Computed values

SrV2F12 (space group P21) was studied in r2SCAN+U+rVV10, where its energy barrier for interlayer sliding equals 1.12 meV/Å^2 and its barrier height for layer gliding (at the higher-barrier gap where there are two) equals 1.12 meV/Å^2. Within r2SCAN+rVV10, GdHCl2 (space group P63/mmc) is found to have an energy barrier for interlayer sliding of 1.14 meV/Å^2 and a barrier height for layer gliding (at the higher-barrier gap where there are two) of 1.14 meV/Å^2.